CuFe2O4 [Imma] (transition: Néel) was studied in r2SCAN linear response, where its Néel temperature in the mean-field approximation (linear response) equals 1079 K and its paramagnetic Curie temperature θ_p from linear-response theory equals -1117 K.